La2RhN3 (Immm, No. 71) was studied in r²SCAN, where its unit cell volume equals 185.3 Å³, its number of atoms in the cell equals 12 and its volume per atom equals 15.44 Å³. Hf3SSe5 (P31m, No. 157) was studied in LDA, where its unit cell volume (9 atoms) equals 205.5 Å³.